Simulation summary

Co6Sn5Al (Cmmm), spins ferromagnetic; HSE (remark: doubtful: it relaxed to a cell whose proportions differ from the given one's by over 8%); volume: 15.0 Å³ per atom
L21 AlZrCo2, (221) surface; r²SCAN; surface energy: 2.49 J/m²